DFT results

alpha-gallium fluoride was studied in r2SCAN+D4, where its volume of the unit cell (hexagonal axes, Z = 6) equals 271.0 Å³.
Within r²SCAN, tetragonal CdHfN2 (I-42d) is found to have a volume of the unit cell of 248.6 Å³ and a number of formula units Z of 4.
Within HSE06, tetragonal PtRhCu6 (P4/mmm) is found to have a volume of the unit cell of 101.2 Å³, a number of atoms in the cell of 8 and a volume per atom of 12.64 Å³.
tetragonal CoPdZn2 (P4/mmm) was studied in r²SCAN, where its volume of the unit cell (4 atoms) equals 52.36 Å³.
Within r²SCAN, trigonal Tm2O2S (thulium oxysulfide) (P-3m1) is found to have a volume of the unit cell of 77.40 Å³ and a number of atoms in the cell of 5.
tetragonal LaRh2ZnSi (P4/nmm) was studied in r²SCAN, where its volume of the unit cell (10 atoms) equals 178.8 Å³ and its volume per atom equals 17.88 Å³.
Nb3O7F (Cmmm) was studied in SevenNet-0 (machine-learned potential), where its volume of the unit cell (Z = 2) equals 278.4 Å³.
tetragonal Rb2TlLuCl6 (P4/mmm) was studied in PBEsol, where its volume of the unit cell equals 346.5 Å³ and its number of atoms in the cell equals 10.
Within r2SCAN+rVV10, orthorhombic Cs2SnCl4 (Fmm2) is found to have a volume of the unit cell (Z = 4) of 1040 Å³.
hexagonal Sr2Cu2PAs (P-6m2) was studied in HSE06, where its volume of the unit cell equals 130.4 Å³ and its number of atoms in the cell equals 6.
Within PET-OMat-S (machine-learned potential), PtSbSe (Pmn21) is found to have a volume of the unit cell (6 atoms) of 138.3 Å³.
Hg7S6Te (R-3m) was studied in r²SCAN, where its volume of the unit cell (hexagonal axes, 42 atoms) equals 930.0 Å³.
Within r2SCAN+rVV10, monoclinic NbTe2 (niobium ditelluride) (P2/m) is found to have a volume of the unit cell of 326.6 Å³, a number of formula units Z of 4 and a volume per atom of 27.22 Å³.
hexagonal ScPtNiGa (P63mc) was studied in PBEsol, where its volume of the unit cell equals 123.5 Å³, its number of formula units Z equals 2 and its volume per atom equals 15.43 Å³.
Within PET-MAD-S 1.6 (machine-learned potential), tetragonal RuNiCu (I4mm) is found to have a volume of the unit cell (6 atoms) of 71.51 Å³.
orthorhombic Ge2Sc3SbSe4Te4 (C222) was studied in PET-OMat-S (machine-learned potential), where its volume of the unit cell equals 776.7 Å³ and its number of atoms in the cell equals 28.